Na2Ba6Si4O15 (P21/c); DFT-r2SCAN; elastic constant (C44) 39.3 GPa; elastic constant (C55) 43.0 GPa; elastic constant (C66) 47.7 GPa; elastic constant (C15) 4.6 GPa; elastic constant (C25) 4.6 GPa; elastic constant (C35) 1.4 GPa